Within r2SCAN, VMgGe (P4/nmm, no. 129) is found to have a ⟨q_Bader⟩(Mg) of 1.58 e, a ⟨q_Bader⟩(V) of 0.56 e and a ⟨q_Bader⟩(Ge) of -2.14 e.

FeMo2V3 (P4/mmm, no. 123) was studied in r2SCAN, where its ⟨q_Bader⟩(V) equals 0.69 e, its ⟨q_Bader⟩(Mo) equals -0.66 e and its ⟨q_Bader⟩(Fe) equals -0.75 e.

Within r2SCAN+rVV10, In2Ba4Te2S5 (P4/mbm, no. 127) is found to have a ⟨q_Bader⟩(Ba) of 1.47 e, a ⟨q_Bader⟩(In) of 1.06 e, a ⟨q_Bader⟩(Te) of -0.82 e and a ⟨q_Bader⟩(S) of -1.27 e.

Li5NaF6 (C2/m, no. 12) was studied in r2SCAN, where its ⟨q_Bader⟩(Na) equals 0.88 e, its ⟨q_Bader⟩(Li) equals 0.91 e and its ⟨q_Bader⟩(F) equals -0.91 e.

Within r2SCAN, TcMgCeN3 (P21/m, no. 11) is found to have a ⟨q_Bader⟩(Ce) of 1.97 e, a ⟨q_Bader⟩(Mg) of 1.70 e, a ⟨q_Bader⟩(Tc) of 1.11 e and a ⟨q_Bader⟩(N) of -1.59 e.

Within r2SCAN, PtNi5Sc6 (Cmmm, no. 65) is found to have a ⟨q_Bader⟩(Sc) of 1.52 e, a ⟨q_Bader⟩(Ni) of -1.41 e and a ⟨q_Bader⟩(Pt) of -2.07 e.

Within r2SCAN, Sn2InPd (P21/m, no. 11) is found to have a ⟨q_Bader⟩(Pd) of -0.73 e, a ⟨q_Bader⟩(In) of 0.38 e and a ⟨q_Bader⟩(Sn) of 0.17 e.

InCsP2S7 (C2, no. 5) was studied in r2SCAN+rVV10, where its ⟨q_Bader⟩(Cs) equals 0.85 e, its ⟨q_Bader⟩(In) equals 1.47 e, its ⟨q_Bader⟩(P) equals 1.60 e and its ⟨q_Bader⟩(S) equals -0.79 e.

Within r2SCAN, Sr2LaGaO5 (Fmmm) is found to have a ⟨q_Bader⟩(Sr) of 1.60 e, a ⟨q_Bader⟩(La) of 2.08 e, a ⟨q_Bader⟩(Ga) of 1.82 e and a ⟨q_Bader⟩(O) of -1.42 e.

Within r2SCAN+rVV10, CoSbSe3 (Pnma, no. 62) is found to have a ⟨q_Bader⟩(Co) of 0.60 e, a ⟨q_Bader⟩(Sb) of 0.95 e and a ⟨q_Bader⟩(Se) of -0.52 e.

Within r2SCAN+rVV10, Bi3CeS6 (P21/m, no. 11) is found to have a ⟨q_Bader⟩(Ce) of 1.89 e, a ⟨q_Bader⟩(Bi) of 1.38 e and a ⟨q_Bader⟩(S) of -1.00 e.

Ir2PdHgO6 (Cmmm, no. 65) was studied in r2SCAN, where its ⟨q_Bader⟩(Hg) equals 0.96 e, its ⟨q_Bader⟩(Pd) equals 0.96 e, its ⟨q_Bader⟩(Ir) equals 1.83 e and its ⟨q_Bader⟩(O) equals -0.93 e.

C15H15N3O5Zn (P-1, no. 2) was studied in r2SCAN+rVV10, where its ⟨q_Bader⟩(N) equals -1.34 e, its ⟨q_Bader⟩(H) equals 0.11 e, its ⟨q_Bader⟩(Zn) equals 1.37 e, its ⟨q_Bader⟩(C) equals 0.49 e and its ⟨q_Bader⟩(O) equals -1.27 e.

Within r2SCAN+rVV10, Sc2SbTe (R-3m, no. 166) is found to have a ⟨q_Bader⟩(Sc) of 1.56 e, a ⟨q_Bader⟩(Sb) of -1.72 e and a ⟨q_Bader⟩(Te) of -1.40 e.

YScIr2 (Fm-3m) was studied in r2SCAN, where its ⟨q_Bader⟩(Y) equals 1.68 e, its ⟨q_Bader⟩(Sc) equals 1.65 e and its ⟨q_Bader⟩(Ir) equals -1.66 e.

La2TiPd3Sb4 (P-4m2) was studied in r2SCAN, where its ⟨q_Bader⟩(La) equals 1.57 e, its ⟨q_Bader⟩(Ti) equals 1.14 e, its ⟨q_Bader⟩(Pd) equals -0.79 e and its ⟨q_Bader⟩(Sb) equals -0.48 e.

Within r2SCAN, AlPtTi (P63/mmc, no. 194) is found to have a ⟨q_Bader⟩(Ti) of 1.40 e, a ⟨q_Bader⟩(Pt) of -3.16 e and a ⟨q_Bader⟩(Al) of 1.76 e.

Pt2LiK2O6 (C2/m, no. 12) was studied in r2SCAN, where its ⟨q_Bader⟩(K) equals 0.86 e, its ⟨q_Bader⟩(Li) equals 0.91 e, its ⟨q_Bader⟩(Pt) equals 1.65 e and its ⟨q_Bader⟩(O) equals -0.99 e.

Within r2SCAN, ZnCa2P (Amm2, no. 38) is found to have a ⟨q_Bader⟩(Ca) of 1.36 e, a ⟨q_Bader⟩(Zn) of -0.96 e and a ⟨q_Bader⟩(P) of -1.77 e.

BeLi4O3 (Cc, no. 9) was studied in r2SCAN, where its ⟨q_Bader⟩(Li) equals 0.88 e, its ⟨q_Bader⟩(Be) equals 1.73 e and its ⟨q_Bader⟩(O) equals -1.75 e.

C12H12CaN2O8 (P21/c, no. 14) was studied in r2SCAN+rVV10, where its ⟨q_Bader⟩(Ca) equals 1.68 e, its ⟨q_Bader⟩(C) equals 0.44 e, its ⟨q_Bader⟩(O) equals -1.14 e, its ⟨q_Bader⟩(N) equals -0.73 e and its ⟨q_Bader⟩(H) equals 0.30 e.

Within r2SCAN, Zn2Pd5La2 (P4/mmm, no. 123) is found to have a ⟨q_Bader⟩(La) of 1.56 e, a ⟨q_Bader⟩(Pd) of -0.61 e and a ⟨q_Bader⟩(Zn) of -0.05 e.

Ti5GaSe8 (P1, no. 1) was studied in r2SCAN, where its ⟨q_Bader⟩(Ga) equals 0.61 e, its ⟨q_Bader⟩(Ti) equals 1.58 e and its ⟨q_Bader⟩(Se) equals -1.06 e.

Within r2SCAN, Zn17Tm2 (P63/mmc, no. 194) is found to have a ⟨q_Bader⟩(Tm) of 1.56 e and a ⟨q_Bader⟩(Zn) of -0.18 e.